First-principles data

V6Mo [R-3] by DFT (r2SCAN) => elastic shear modulus 45.7 GPa, tensile modulus 128 GPa, Poisson ratio 0.40, calculated density 7.02 g/cm3, K 205 GPa, universal anisotropy factor A_U 1.3
Sr2AgSb [Fm-3m] by r²SCAN+rVV10 shifted to the HSE06 gap => refractive index in the long-wavelength limit 5.92, electronic part of the relative permittivity (ε_el) 35.0, refractive index n (λ = 589 nm) 2.71, optical absorption edge at 1 μm⁻¹ (direct transitions only) 0.43 eV, calculated absorption edge offset above E_g 0.15 eV, optical absorption edge at 10 μm⁻¹ (direct transitions only) 0.60 eV